Task: estimate the DFT (r2SCAN) result for Ta2Pt9Ag (space group P4/mmm) (remark: metallic, and in good metals electrons carry most of the heat).
Answer: Pugh's ductility index (B/G) 2.69, longitudinal wave velocity 4.36 km/s, shear sound velocity 2.18 km/s, average speed of sound 2.44 km/s, Debye temp. 291 K and glass limit of κ_lat 0.78 W/m·K

Task: estimate the r²SCAN+rVV10 result for Zn2SeS (space group P3m1).
Answer: volume 21 Å³/atom

Task: estimate the r²SCAN+rVV10 result for C17H12BrClN2O (space group P-1).
Answer: electron m* at 2° relative to the a axis 13 m_e and electron effective mass me* (5° off the b-axis) 23 m_e

Task: estimate the DFT (r2SCAN) result for LaNi3In2 (space group P-62m).
Answer: plasma frequency ωp 3.00 eV, root mean square (RMS) electron velocity on the Fermi surface 2.75 ×10⁵ m/s, bulk resistivity × electron mean free path 16.8 ×10⁻¹⁶ Ω m², lowest plasma frequency ωp 2.81 eV, Drude plasma energy (maximum over directions) 3.35 eV and ρ × λ (best axis) 12.1 ×10⁻¹⁶ Ω m²

Q: What does r²SCAN+rVV10 with HSE06 band edges give for trigonal ZrS2 (0001) on tetragonal CuGaS2 (101)?
A: The hole barrier from the film into the substrate is -0.75 eV and the electron barrier from the substrate into the film is -1.26 eV.

Q: What does DFT (r2SCAN) give for the 119Sn nuclear gamma resonance (NGR) spectrum of Y2Ag3Sn (space group Fmmm)?
A: The tin isomer shift referenced to SnO2 or CaSnO3 is 1.78 mm/s, the quadrupole splitting ΔEQ of Sn is -0.67 mm/s, the Vzz(Sn) is 8.07 ×10²¹ V/m² and the EFG asymmetry (Sn) is 0.22.

Q: What does r²SCAN+rVV10 give for a fcc Al (100)/monoclinic ZrO2 (110) stack, fit 2 (remark: this method failed a lab check: work of separation)?
A: The work of separation (WoS) is 1.24 J m⁻².

Task: estimate the DFT (PBEsol) result for MgTiHgGa (space group Pmmm).
Answer: lowest optical-branch frequency at the BZ center (negative for an imaginary mode) 90.89 cm^-1

Q: What does SevenNet-l3i5 (machine-learned potential) give for PtS (space group P42/m) (+1.5% biaxial strain in the (001) plane, other dimensions held)?
A: The lowest optical-branch frequency at the BZ center (negative for an imaginary mode) is 72.17 cm^-1.

Task: estimate the hybrid DFT (HSE06) result for the (110) facet of Mg3NF3 (space group Pm-3m) (top layer half a plane of Mg2F2, then MgNF, from the bulk band edges).
Answer: surface ionization energy 4.4 eV

Task: estimate the r²SCAN+rVV10 result for Sr2CdSnCl8 (space group P2/m).
Answer: electron band mass 1.10 m_e

Q: What does sX-LDA give for Cs2H2Te (space group C2/c)?
A: The electron band mass is 0.57 m_e.

Task: estimate the r²SCAN with spin–orbit coupling result for electrons in Bi2(SeO3)3 (space group P21/c).
Answer: Seebeck coefficient at 600 K and a carrier concentration of 1e+18 cm⁻³ -665 μV K⁻¹, Seebeck coefficient at 600 K and a carrier concentration of 1e+19 cm⁻³ -467 μV K⁻¹, Seebeck coefficient at 600 K and a carrier concentration of 1e+20 cm⁻³ -267 μV K⁻¹ and Seebeck coefficient at 600 K and a carrier concentration of 1e+21 cm⁻³ -59 μV K⁻¹

Task: estimate the r²SCAN+U result for Cd2FeGeO4 (space group P1).
Answer: elastic modulus c11 150 GPa, elastic modulus c12 74.8 GPa, elastic modulus c13 65.4 GPa, elastic modulus c22 118 GPa, elastic modulus c23 55.7 GPa and elastic modulus c33 150 GPa

Task: estimate the r²SCAN shifted to the HSE06 gap result for AgS2O6F2 (space group P21/c).
Answer: refractive index extrapolated to infinite wavelength 1.77, high-frequency dielectric constant 3.12, index of refraction n for 589 nm light 1.99, Δn(λ → ∞) 0.156, double refraction for 589 nm light 0.287 and lowest photon energy with direct absorption coefficient α_dir ≥ 1 μm⁻¹ 2.33 eV

Task: estimate the r²SCANh result for chernovite-(Y) (YAsO4).
Answer: calculated bandgap energy 5.9 eV

Q: What does hybrid DFT (HSE06) give for Na2CdSTe (space group P3m1) (remark: without LO-TO splitting)?
A: The highest Γ-point phonon frequency is 249 cm^-1.

Task: estimate the DFT (r2SCAN) result for PtSb (space group P21/m).
Answer: unscreened Drude plasma energy 7.19 eV, minimum principal-axis bare plasma energy ħω_p,min 6.22 eV, lowest plasmon frequency 17.38 eV, −Re(ε)/Im(ε) at a wavelength of 633 nm 0.28, solar absorptance αs (opaque) 32 % and VLT (10 nm film) 20 %

Q: What does DFT (r2SCAN) give for ordered CoRuIn0.125Al1.875 (space group P4/nmm)?
A: The magnetic moment is 0.0 μB per atom.

Q: What does r²SCAN+rVV10 with HSE06 band edges give for P-AuBr (001) on zinc-blende AlSb (110)?
A: The hole barrier from the film into the substrate is -0.96 eV and the electron barrier from the substrate into the film is -0.01 eV.

Q: What does DFT (r2SCAN) give for Pb6Sb6S17 (space group P21212)?
A: The electron effective mass along the c axis is 0.27 m_e, the effective mass of electrons along the crystallographic a axis is 0.80 m_e and the conduction-band effective mass along b is 0.82 m_e.

Q: What does PBEsol+DMFT give for VPd6Au2 (space group C2/m) (+4.5% shear strain between [001] and [010])?
A: The largest long-lived d-shell local moment in the paramagnetic state is 1.639 μB, the maximum equal-time d-shell moment is 2.395 μB and the ratio of the quasiparticle effective mass to the band mass is 1.967.

Q: What does DFT (r2SCAN) give for Y2NiAl2 (space group Immm)?
A: The small-sphere absorption in water over the 400–700 nm range is 19 μm²/μm³ and the small-sphere absorption in water over the 700–1350 nm range is 6.5 μm²/μm³.

Task: estimate the r²SCAN with spin–orbit coupling result for electrons in the conduction band of BiTeS (space group C2/m) (remark: The undoped crystal's own electrons and holes change the coefficient by 10 μV/K or more up to 10²⁰ per cm³ at 300 K, up to 10²⁰ at 600 K and up to 10²⁰ at 900 K, and the second set's often at heavier doping and lower temperature too. Those values hang on the overlap, and on giving electrons and holes the same relaxation time. r2SCAN can close a real gap. HSE06 gives these bands no gap).
Answer: Seebeck coefficient at 600 K and a carrier concentration of 1e+18 cm⁻³ -111 μV K⁻¹, Seebeck coefficient at 600 K and a carrier concentration of 1e+19 cm⁻³ -112 μV K⁻¹, Seebeck coefficient at 600 K and a carrier concentration of 1e+20 cm⁻³ -115 μV K⁻¹ and Seebeck coefficient at 600 K and a carrier concentration of 1e+21 cm⁻³ -26 μV K⁻¹